Computed values

1. MnCu6Zn (space group C2/m): DFT (r2SCAN) log moment slope with log volume 0.36, hydrostatic bulk modulus 143 GPa
2. C7H5NSSe (space group P2_1/c): r²SCAN+rVV10 electron density of states mass 5.1 m_e, effective density of conduction states at 300 K 2.9e+20 per cm³, distance to the next conduction band 0.00 eV, hole mass 9.1 m_e, hole density of states mass 11 m_e, effective density of valence states at 300 K 9.1e+20 per cm³